Calculated properties

HSE06 gives a cerium atom occupying a lutetium lattice site in LuRbO2 (R-3m) a (+1/0) charge transition level above the VBM of 3.01 eV and a (+1/0) charge transition level below the CBM of 2.01 eV.
r2SCAN predicts that Ni9MnGe2 (P4/mmm) has a width of the hyperbolic frequency range of 0.00 eV and an average imaginary part of the interband relative permittivity (800–2500 nm) of 58.
HSE06 predicts that MnCaSe2 (R-3m) has a theoretical minimum direct band gap of 2.91 eV.
r2SCAN gives Al2MgSr (Cmcm) a DOS at E_F of 0.39 per eV per atom.
HSE06 predicts that RhCsS2 (C2/m) has a hole eff. mass (directional harmonic avg.) of 0.943 mₑ.
r2SCAN with HSE06 band edges gives a selenium-on-zinc antisite in Zn3MgSe4 (I-42m) (2b site (0, 0, 0.5), under growth conditions most favorable to the defect) a defect formation energy ΔH_D,q (q = +2, E_F = E_V) of 0.73 eV, a defect formation energy ΔH_D,q (q = +1, E_F = E_V) of 1.04 eV, a defect formation energy ΔH_D,q (q = 0, E_F = E_V) of 1.77 eV, a defect formation energy ΔH_D,q (q = -1, E_F = E_V) of 3.63 eV and a defect formation energy ΔH_D,q (q = -2, E_F = E_V) of 5.62 eV.
r2SCAN predicts that Ta6ZrC3S6 (C2/m) has a spectral reflectance R(λ) at 450 nm of 31 %, a spectral reflectance R(λ) at 550 nm of 36 %, a spectral reflectance R(λ) at 633 nm of 40 % and a spectral reflectance R(λ) at 650 nm of 42 %.
r2SCAN gives Al5Pd3Mg2 (Cmc21) a mean Bader effective charge Q_B of Mg of 1.59 e, a mean Bader effective charge Q_B of Pd of -3.05 e and a mean Bader effective charge Q_B of Al of 1.19 e.
r2SCAN predicts that Au3SrGe (P4/nmm) has an axial strain ε_a (%) at a volume strain of 1% of 0.49 and a per cent change in c-axis length for a unit-cell volume change of 1 per cent of 0.02.
PET-OMat-S (machine-learned potential) predicts that AlGa5Co6 (Cmmm) has a ΔH_f of -0.33 eV per atom.
r2SCAN+rVV10 predicts that K2UBr6 (P-31m) has a μ_U of 1.96 μB.
HSE06 predicts that Mg on La's site in amorphous La2O3 (remark: this method failed its lab check; a learned potential made the glass) has a SD of the (0/-1) level above E_V over sites of 0.19 eV.